* NbCo4Ga3 [I4/mmm]: PBEsol+DMFT largest lasting magnetic moment of any d shell in the paramagnetic regime 0.373 μ_B, maximum equal-time d-shell moment 1.691 μ_B, quasiparticle mass enhancement 1.681
* Y16Mg3Ir4Al intermetallic [R3m, rhombohedral]: r2SCAN density of states at the Fermi level with spin-orbit coupling 0.85 per eV per atom, E_coh (SOC) 4.62 eV atom⁻¹
* lanthanum zinc silicide La2ZnSi [Fm-3m, cubic]: MACE-MPA-0 (machine-learned potential) speed of sound (longitudinal, polycrystalline) 3.476 km s⁻¹, aggregate shear-wave velocity V_S 1.566 km s⁻¹, Debye characteristic temperature from elastic data 178.3 K
* SrMgIrO6 [P312], (11-20) surface, 5.2 Å film: r2SCAN avg. NN distance r_NN 1.923 Å, slab thickness between the outermost nuclei 6.279 Å, closest atom–atom distance 1.714 Å
* CeF2O6P2 [P-3m1, trigonal]: r2SCAN+rVV10 shifted to the HSE06 gap direct absorption edge (α = 1 μm⁻¹) 3.29 eV, theoretical optical absorption onset relative to E_g 0.17 eV, direct absorption edge (α = 10 μm⁻¹) 3.58 eV, direct absorption coefficient at 589 nm 0.00 per μm, maximum theoretical PV efficiency for a 0.5-micrometer-thick absorber (direct absorption only) 2.2 %
* C8H36N4O16P4 [P-1, triclinic]: r2SCAN+rVV10 shifted to the HSE06 gap direct absorption edge (α = 1 μm⁻¹) 7.68 eV, theoretical optical absorption onset relative to E_g 0.40 eV, direct absorption edge (α = 10 μm⁻¹) 8.42 eV, direct absorption coefficient at 589 nm 0.00 per μm, maximum theoretical PV efficiency for a 0.5-micrometer-thick absorber (direct absorption only) 0.0 %
* carbon dioxide [Pbcn, orthorhombic], 1.5 GPa: HSE06+BSE lowest direct exciton binding energy 4.192 eV, 589 nm refractive index with excitonic contributions included 1.554 [experiment: CO2 (solid, Pa-3) at ambient pressure: refractive index 1.41 (at 589 nm)]
* rubidium gold bromide Rb2AuBr [P4/mmm, tetragonal]: BEEF-vdW lowest zone-center optical phonon frequency (negative if imaginary) 37.49 1/cm
* Li2MgCdAs2 [P-4m2]: MACE-MPA-0 (machine-learned potential) volume 20.6 Å^3/atom
* C6H12Cl6N8O2P6 [P-1, triclinic]: r2SCAN+rVV10 average C Bader charge 0.24 e, average H Bader charge 0.06 e, average P Bader charge 3.51 e, average O Bader charge -1.38 e, average N Bader charge -2.09 e, average Cl Bader charge -0.63 e
* gallium aluminum nitride GaAl3N4 [P-43m, cubic], 600 K: r2SCAN median mean free path of heat-carrying phonons 73 nm, median v_g (heat carriers) 5.2 km s⁻¹, median relaxation time τ of the heat carriers 14 ps
* indium aluminum arsenide InAl3As4 [P-43m, cubic]: r2SCAN In RMS displacement per axis at 298 K 0.097 Å, Al RMS displacement per axis at 298 K 0.092 Å, As RMS displacement per axis at 298 K 0.087 Å